Simulation summary

According to GGA-PBEsol, tetragonal SrFeNO<sub>2</sub> (space group P4/mmm) has a volume of the conventional unit cell of 54.89 Å³, a number of formula units Z of 1 and a volume per atom of 10.98 Å³.
At the GGA-PBEsol level, HfSnSi2O8 (space group I-4m2) shows a unit-cell volume of 257.6 Å³ and a number of formula units Z of 2.